TiSrP₂O₈ (space group C2/m) by DFT (r2SCAN) → lowest optical phonon at the zone centre (negative if imaginary) 30.67 cm⁻¹, mean electronic relative permittivity 3.342, long-wavelength refractive index (mean over directions) 1.828
NbBaO₃ (space group P6₃/mmc) by DFT (r2SCAN) → hole mass (in the ab plane) 3.7 m_e, hole mass (along c) 0.29 m_e